DFT results

rhombohedral Mg$_{2}$AgB$_{2}$ [R$\bar{3}$m] was studied in r2SCAN+rVV10, where its ΔH$_{f}$ equals -0.1 eV atom⁻¹. Within HSE06, Zr on Sc's site next to a vacancy of O in cubic Sc2O3 [Ia-3] (remark: at or just beyond a band edge in HSE06) is found to have a (2-/3-) thermodynamic transition level above the valence band edge of 6.01 eV and a (2-/3-) thermodynamic transition level below the conduction band edge of -0.31 eV. Within r2SCAN+rVV10, F-43m NbRuSb(110) on Fd-3m MgRh2O4(110) is found to have a separation work of 3.23 J/m², a shortest distance across the interface of 1.97 angstrom and an interface dipole potential of -0.29 eV. monoclinic Cd$_{2}$(SO$_{4}$)(OH)$_{2}$ [C2/c] was studied in r2SCAN, where its conduction-band Fröhlich electron–phonon coupling constant equals 2.66, its binding energy of the electron polaron equals 122 meV, its polaron-renormalized electron effective mass equals 0.73 m_e, its Fröhlich polaron coupling constant for holes equals 5.60 and its mean LO phonon frequency ω$_{LO}$ equals 44 meV. trigonal InSnSe [P$\bar{3}$m1] (at 300 K) was studied in r2SCAN+rVV10 (remark: metallic, and in good metals electrons carry most of the heat; the lattice part leaves out scattering by electrons, so may be too high), where its κ$_{L}$ equals 4.2 W/(m·K), its isotope-pure lattice thermal conductivity (LTC) equals 4.2 W/(m·K), its lattice thermal conductivity κ$_{L}$ for 100 nm grains equals 2.7 W/(m·K), its thermal diffusivity due to phonons equals 3.3 mm²/s, its constant-volume heat capacity equals 1.27 MJ/(m³ K) and its specific-heat-weighted anharmonic phonon linewidth in percent of frequency equals 1.5. Within HSE06+SOC, CB electrons in tetragonal AgInGeSe$_{4}$ [I$\bar{4}$] is found to have a thermoelectric power at 900 K and a carrier density of 1e+18 cm⁻³ of -442 uV/K, a thermoelectric power at 900 K and a carrier density of 1e+19 cm⁻³ of -250 uV/K and a thermoelectric power at 900 K and a carrier density of 1e+20 cm⁻³ of -106 uV/K. monoclinic CrV$_{2}$Te$_{2}$Se$_{4}$ [Pc] was studied in r2SCAN+rVV10, where its theoretical band-gap energy (incl. SOC) equals 0.00 eV. a (100)-oriented tetragonal YScAl$_{2}$ surface [P4/mmm] (outermost layer a half layer of Al, subsurface YSc) was studied in r2SCAN, where its out-of-plane displacement of outer aluminum atoms (positive away from the slab centre) equals -0.20 angstrom. monoclinic Fe$_{2}$Sb$_{3}$Te [Pm] was studied in r2SCAN, where its average Bader charge of Fe equals 0.14 e, its average Bader charge of Sb equals 0.00 e and its average Bader charge of Te equals -0.27 e. Within r2SCAN+rVV10, cubic Fr$_{2}$RbYCl$_{6}$ [Fm$\bar{3}$m] is found to have an average volume per atom of 36 Å3/atom. the KTaO₃/BiSc₀.₇₅Al₀.₂₅O₃ interface, coherently strained to (001)-oriented KTaO₃ was studied in a dielectric-dependent hybrid+SOC (remark: this method failed a lab check: barrier for electrons), where its E$_{c}$(BiSc0.75Al0.25O3) - E$_{c}$(KTaO3) equals 0.485 eV. Within r2SCAN, rhombohedral Rb$_{6}$PaO$_{6}$ [R$\bar{3}$] is found to have an average on-site plus induced spin moment μ$_{s}$ per O of 0.17 μB. rhombohedral LuAlB$_{2}$O$_{6}$ [R$\bar{3}$] (+1.6% biaxial strain in the (0001) plane) was studied in HSE06+BSE (remark: doubtful), where its lowest direct exciton binding energy equals 2.349 eV, its E$_{X}$ (lowest bright state) equals 5.581 eV, its strong optical absorption onset E$_{onset}$ at 10 μm⁻¹ equals 6.135 eV, its optical reflectivity at a wavelength of 589 nm equals 9.316 % and its refractive index at 589 nm equals 1.879. Within r2SCAN, a (0001)-oriented hexagonal NiNb$_{4}$S$_{8}$ surface [P6$_{3}$/mmc] (outermost layer a half layer of Ni, subsurface 4 S) is found to have a specific surface energy of 0.5 J/m². Within phonons alone in r2SCAN, at 300 K, hexagonal Zr$_{2}$BS [P6$_{3}$/mmc] (spin-orbit: if heavy) is found to have a resistivity due to phonon scattering at 300 K, calculated with the r2SCAN functional and any correction for spin-orbit interaction of 27.68 μΩ·cm and a conduction-electron mean free path at 300 K calculated with r2SCAN plus any correction for spin-orbit interaction of 5.9 nm. Li on Zn's site in Ca3Cu2Zn2As4 [P-3m1] was studied in HSE06, where its (0/-) thermodynamic transition level above the valence band edge equals 0.00 eV and its (0/-) thermodynamic transition level below the conduction band edge equals 0.67 eV. Within r2SCAN, Hf2TiOs2Pd2 [I4/mmm] is found to have a net magnetization of 0.0 μ_B/atom. Within r2SCAN+rVV10, monoclinic C$_{16}$H$_{13}$Br$_{2}$ClN$_{2}$O$_{3}$ [P2$_{1}$] is found to have an energy above the hull (EAH) of 295 meV per atom, an E$_{coh}$ per atom of 4.94 eV atom⁻¹ and a crystallographic density D$_{x}$ of 1.90 g/cm^3. InMoO4 [Cmmm] was studied in r2SCAN+U, where its phonon cut-off frequency ν$_{max}$ equals 828 cm-1, its highest Γ-point LO phonon wavenumber equals 820 cm-1, its ⟨ω$_{ph}$⟩ equals 365 cm-1, its T$_{D}$ derived from the average phonon frequency equals 699 K, its largest phonon DOS gap equals 0 cm-1 and its phonon zero-point energy E$_{ZP}$ equals 67.8 meV per atom. Within r2SCAN+SOC, Ca5MnPb3 [P63/mcm] is found to have an anisotropy constant K of 0.94 MJ/m³ and an E$_{MCA}$ of 1.6 meV per magnetic atom. tetragonal Zr$_{4}$NiRu [I422] was studied in r2SCAN, where its ΔH$_{f}$ equals -0.3 eV atom⁻¹. Within r2SCAN with HSE06 band edges, YGe on a F-terminated diamond(111) substrate (remark: this method failed its lab check) is found to have an n-type barrier height of 0.93 eV and a p-type barrier height of 4.37 eV. Within r2SCAN, BaNiSi3 [Cmcm] is found to have a plasma frequency of 4.13 eV, an rms electron group velocity at E$_{F}$ of 5.58 ×10⁵ m/s, a λ × ρ$_{0}$ of 18.2 ×10⁻¹⁶ Ω m², a minimum plasma frequency of 2.87 eV, a maximum plasma energy ħω_p of 4.72 eV and a ρ × λ (best axis) of 14.0 ×10⁻¹⁶ Ω m². Within r2SCAN, monoclinic CaCoN$_{3}$ [C2/m] (remark: With all its spins parallel, the crystal lies 86 meV per spin above this order in r2SCAN, which is far less than in the model. So its spins don't follow the model, and none of these values can be relied on) is found to have an average on-site plus induced spin moment μ$_{s}$ per Co of 0.77 μB.